Computed values

When Ca2LiN3Si in #14 (at 300 K) is calculated with r2SCAN meta-GGA, the median free path (heat carriers) is 27 nm, the median speed (heat carriers) is 3.8 km/s and the median lifetime (heat carriers) is 5.2 ps.
We ran r2SCAN+U on Fe2NiO8P2 in #14 (at 600 K) and found that its median free path (heat carriers) is 15 nm, its median speed (heat carriers) is 3.1 km/s and its median lifetime (heat carriers) is 4.2 ps.
When B2BaO6Si in #148 (at 300 K) is calculated with r2SCAN meta-GGA, the median free path (heat carriers) is 12 nm, the median speed (heat carriers) is 3.5 km/s and the median lifetime (heat carriers) is 5.0 ps.
We ran r2SCAN+U on Li2BaMnV2O8 in P-3 (at 600 K) and found that its median free path (heat carriers) is 9.7 nm, its median speed (heat carriers) is 2.8 km/s and its median lifetime (heat carriers) is 3.3 ps.
When Cu2Ga2Te3Se in C2 (at 600 K) is calculated with r2SCAN+rVV10, the median free path (heat carriers) is 69 nm, the median speed (heat carriers) is 2.1 km/s and the median lifetime (heat carriers) is 31 ps.
We ran r2SCAN meta-GGA on AlS5ScSr2 in #36 (at 600 K) and found that its median free path (heat carriers) is 8.4 nm, its median speed (heat carriers) is 2.4 km/s and its median lifetime (heat carriers) is 3.4 ps.
When Ba4PdO6 in R-3c (at 600 K) is calculated with r2SCAN meta-GGA, the median free path (heat carriers) is 9.1 nm, the median speed (heat carriers) is 2.1 km/s and the median lifetime (heat carriers) is 4.2 ps.
When double perovskite AlCa2O6Ta (at 600 K) is calculated with r2SCAN meta-GGA, the median free path (heat carriers) is 15 nm, the median speed (heat carriers) is 3.6 km/s and the median lifetime (heat carriers) is 3.8 ps.
We ran r2SCAN meta-GGA on GeHf3O8 in #215 (at 300 K) and found that its median free path (heat carriers) is 38 nm, its median speed (heat carriers) is 3.1 km/s and its median lifetime (heat carriers) is 10 ps.
When CdN2Si in #122 (at 600 K) is calculated with r2SCAN meta-GGA, the median free path (heat carriers) is 98 nm, the median speed (heat carriers) is 3.8 km/s and the median lifetime (heat carriers) is 24 ps.
We ran r2SCAN meta-GGA on strontium gallium tantalate (Sr2GaTaO6) in #12 (at 600 K) and found that its median free path (heat carriers) is 1.3 nm, its median speed (heat carriers) is 2.8 km/s and its median lifetime (heat carriers) is 0.59 ps.
We ran r2SCAN meta-GGA on brizziite (sodium metaantimonate) (at 600 K) and found that its median free path (heat carriers) is 17 nm, its median speed (heat carriers) is 3.3 km/s and its median lifetime (heat carriers) is 5.0 ps.